Calculated properties

Task: estimate the DFT-r2SCAN result for Sr<sub>2</sub>Ru<sub>2</sub>O<sub>7</sub> (space group Fd-3m).
Answer: DOS at the Fermi level 0.22 per eV per atom

Q: What does DFT-r2SCAN give for a (10-11) slab of SnMo<sub>6</sub>Se<sub>8</sub> Chevrel phase (outermost layer a half layer of Sn, subsurface Se)?
A: The surface energy is 0.3 J m⁻².